First-principles data

Ag₃TaTe₄ [P4̄3m, No. 215], temperature: 300, bands: hse06, carriers: electrons, doping: 19 by perturbation theory (r2SCAN) => electronic permittivity, as AMSET was given it 6.4